First-principles data

crystal	symmetry	functional	formation energy [eV per atom]	observed
TiS2	I4/m	r2SCAN	-1.4	TiS2 (hexagonal, P-3m1): formation enthalpy -407.1 kJ/mol (298 K)